DFT results

Task: estimate the r2SCAN+rVV10 result for alpha-GaAsO₄.
Answer: volume of the conventional unit cell 239.6 Å³ and number of atoms in the cell 18

Task: estimate the PET-OMat-S+D3(BJ) (machine-learned potential) result for SnCl₄ (C2/c).
Answer: unit cell volume (20 atoms) 546.9 Å³

Task: estimate the GGA-PBEsol result for Pb2CdBeSe4 (P3m1).
Answer: volume of the conventional unit cell (8 atoms) 230.1 Å³

Task: estimate the rev-vdW-DF2 result for SnBiTe₃ (P3̄1m).
Answer: unit cell volume 358.9 Å³ and number of formula units Z 2

Q: What does PBE+D3(BJ) give for Mo2S3Te (Cm)?
A: The conventional cell volume is 456.3 Å³ and the number of formula units Z is 4.

Q: What does r²SCAN give for YRh₂Ge₂ (I4/mmm)?
A: The unit cell volume (Z = 2) is 173.9 Å³.

Task: estimate the LDA result for Ti₂CGe MAX phase (P6₃/mmc).
Answer: unit cell volume 101.4 Å³ and number of atoms in the cell 8

Task: estimate the r²SCAN result for Mg₂Sc₂Rh₃ (R3̄m).
Answer: unit cell volume (hexagonal axes) 373.4 Å³ and number of atoms in the cell 21

Q: What does GGA-PBE give for CsCl-type MgSc?
A: The volume of the conventional unit cell (Z = 1) is 46.58 Å³.

Q: What does MACE-MPA-0 (machine-learned potential) give for ZrSeTe (I2₁2₁2₁)?
A: The unit cell volume (12 atoms) is 510.4 Å³.

Task: estimate the r²SCAN result for CsCuThSe2S (Cmcm).
Answer: unit-cell volume (24 atoms) 710.9 Å³ and volume per atom 29.62 Å³

Task: estimate the r²SCAN result for magnetoplumbite-type PbAl₁₂O₁₉.
Answer: volume of the unit cell (64 atoms) 592.0 Å³

Task: estimate the GGA-PBEsol result for ScIn2YN4 (P3m1).
Answer: unit cell volume (Z = 1) 123.6 Å³

Task: estimate the r2SCAN+U result for PaPuO₄ (I4₁/amd).
Answer: unit cell volume (24 atoms) 324.7 Å³

Task: estimate the GGA-PBEsol result for simple cubic Bi (Pm3̄m).
Answer: unit cell volume (1 atom) 33.48 Å³

Task: estimate the r²SCAN result for Hf₃SnO₈ (P1̄).
Answer: volume of the conventional unit cell (Z = 2) 279.1 Å³ and volume per atom 11.63 Å³